Computed values

epsilon-lutetium sulfide (temperature: 300) was studied in r²SCAN, where its c-axis lattice thermal conductivity at 300 K from the Boltzmann transport equation with r2SCAN equals 7.72 W/mK. tetragonal silver cadmium aluminum telluride (AgCdAlTe₃) (I4̄2d) (temperature: 300) was studied in r2SCAN+rVV10, where its c-axis lattice thermal conductivity at 300 K from the Boltzmann transport equation with r2SCAN equals 1.40 W/mK and its gain in phonon thermal conductivity at 300 K on removing isotope scattering (r2SCAN with a dispersion correction) equals 0.35 %. tetragonal Ga2 P1 Sb1 (I4̄2d) (temperature: 300) was studied in r2SCAN+rVV10, where its c-axis lattice thermal conductivity at 300 K from the Boltzmann transport equation with r2SCAN equals 25.35 W/mK. half-Heusler TiNiSn (F-43m) was studied in r²SCAN, where its c-axis lattice thermal conductivity at 300 K from the Boltzmann transport equation with r2SCAN equals 17.70 W/mK. Experiment gives it a thermal conductivity of 6.9 W/(m K) (half-Heusler, 298 K, lattice part, as cast, electronic part subtracted by Wiedemann-Franz).